PBE run on indium gallium aluminum phosphide (In4GaAlP6) in Cm finished: unit cell volume (24 atoms) = 590.4 Å³, volume per atom = 24.60 Å³
PET-OMAD-S (machine-learned potential) run on Sr-Pd-Ag compound Sr2Pd2Ag in C2/c finished: unit cell volume = 470.1 Å³, number of formula units Z = 4
r²SCAN run on CdCu2GeSeS3 in Cm finished: unit cell volume (Z = 2) = 328.8 Å³
r2SCAN+rVV10 run on Ta2ON2 in Cmc2_1 finished: unit cell volume = 452.8 Å³, number of atoms in the cell = 40
r²SCAN run on Cu3Be in P4/mmm finished: unit cell volume = 41.96 Å³, number of atoms in the cell = 4, volume per atom = 10.49 Å³
r²SCAN run on KSbS2 in C2/c finished: unit cell volume (16 atoms) = 477.4 Å³
r²SCAN run on Hf-In compound Hf5In in Cmmm finished: unit cell volume = 263.5 Å³, number of formula units Z = 2
MACE-MPA-0 (machine-learned potential) run on strontium calcium tin oxide (SrCaSn2O6) in I-42m finished: unit cell volume = 266.8 Å³, number of formula units Z = 2
BEEF-vdW run on CoOBr in Pmmn finished: unit cell volume (6 atoms) = 102.5 Å³
PET-OMat-S (machine-learned potential) run on GeSi6C in R3m finished: unit cell volume (hexagonal axes, Z = 3) = 440.8 Å³
PBEsol run on Mg-Zn-Ga compound MgZnGa6 in P4/mmm finished: unit cell volume = 138.4 Å³, number of formula units Z = 1
vdW-DF2 run on YGaH6 in R-3m finished: unit cell volume (hexagonal axes) = 223.1 Å³, number of atoms in the cell = 24